According to r²SCAN, intermetallic Mg11Pt4In9 (space group Cmmm, #65) has an energy above hull of 48 meV/atom, a cohesive energy of 3.05 eV/atom, a states at Fermi level of 0.31 per eV per atom, an unenhanced Sommerfeld coefficient of 17.5 mJ/(mol K²), a density of 7.03 g/cm³ and a formation energy with spin-orbit coupling of -0.404 eV/atom.
At the r²SCAN+rVV10 level, non-crystalline silicon boron phosphorus zinc oxide (Si0.52B0.24P0.17Zn0.07O1.895) (remark: a learned potential made the glass) shows a vibrational entropy at 300 K of 1.77 k_B per atom and a zero-point energy of 108 meV/atom.
According to PBEsol+DMFT, intermetallic MoRh2Zn (space group I4/mmm, #139) has an electronic heat capacity coefficient γ of 7.420 mJ/(mol K²).
At the r²SCAN level, Y6Fe9Al5 (space group I4/mcm) shows an energy above hull of 16 meV/atom, a cohesive energy of 4.46 eV/atom, a states at Fermi level of 0.75 per eV per atom, an unenhanced Sommerfeld coefficient of 35.4 mJ/(mol K²) and a density of 5.14 g/cm³.
According to r²SCAN, intermetallic ZrRhCu4 (space group F-43m, #216) has an energy above hull of 0.0 meV/atom, a cohesive energy of 4.76 eV/atom, a states at Fermi level of 0.73 per eV per atom, an unenhanced Sommerfeld coefficient of 10.26 mJ/(mol K²) and a density of 9.37 g/cm³.
At the r²SCAN level, intermetallic Ti6FeCo5 (space group Cmmm, #65) shows an energy above hull of 0.0 meV/atom, a cohesive energy of 5.08 eV/atom, a states at Fermi level of 0.55 per eV per atom, an unenhanced Sommerfeld coefficient of 15.6 mJ/(mol K²) and a density of 6.63 g/cm³.
According to r²SCAN, titanium copper antimonide (TiCuSb) (space group I4/mmm, #139) has an energy above hull of 110 meV/atom, a cohesive energy of 3.98 eV/atom, a states at Fermi level of 0.51 per eV per atom, an unenhanced Sommerfeld coefficient of 3.60 mJ/(mol K²), a density of 7.48 g/cm³ and a formation energy with spin-orbit coupling of -0.266 eV/atom.
At the PBEsol+DMFT level, WNbTaHfSi2 (space group Ama2, #40) shows an electronic heat capacity coefficient γ of 7.950 mJ/(mol K²).
At the r²SCAN+rVV10 level, lanthanum nickel telluride (La4NiTe3) (space group Cmmm, #65) shows an energy above hull of 66 meV/atom, a cohesive energy of 5.05 eV/atom, a states at Fermi level of 0.68 per eV per atom, an unenhanced Sommerfeld coefficient of 12.80 mJ/(mol K²), a density of 6.46 g/cm³ and a formation energy with spin-orbit coupling of -1.375 eV/atom.
At the self-consistent phonons (a learned potential corrected by r²SCAN, on DFT's structure as the potential relaxed it when warm) level, barium aluminum tin telluride (BaAl4SnTe8) (space group C2, #5) (temperature: 300) shows a vibrational free energy at 300 K by SCPH in a potential corrected to r2SCAN of -48.6 meV per atom, a vibrational entropy at 300 K by SCPH in a potential corrected to r2SCAN of 589 J/(mol K) and an anharmonicity σ, without zero-point motion, at 300 K by SCPH in a potential corrected to r2SCAN of 0.25.
According to r²SCAN, Ta5S8 (space group P63/mmc) has an energy above hull of 0.0 meV/atom, a cohesive energy of 6.12 eV/atom, a states at Fermi level of 0.35 per eV per atom, an unenhanced Sommerfeld coefficient of 10.8 mJ/(mol K²), a density of 8.05 g/cm³ and a formation energy with spin-orbit coupling of -1.234 eV/atom.
At the r²SCAN level, barium praseodymium cobalt sulfide (BaPr2CoS5) (space group I4/mcm, #140) shows a vibrational entropy (50 K) of 36.0 J/(mol K), a vibrational entropy (100 K) of 110.7 J/(mol K), a vibrational entropy (200 K) of 228.6 J/(mol K), a vibrational entropy (298 K) of 309.6 J/(mol K), a vibrational entropy (600 K) of 460.8 J/(mol K) and a vibrational entropy (1000 K) of 574.2 J/(mol K).